* PaZrI6 (protactinium zirconium iodide) (space group P-31m, trigonal): r2SCAN+rVV10 shortest Zr–I bond length 2.94 Å, shortest Pa–I bond length 3.07 Å